Formula & Symmetry & Functional & Calculated band gap [eV] \\
\hline
Ta2TiFe3Co3Si3 & Imm2 & PBEsol+DMFT & 0.0 \\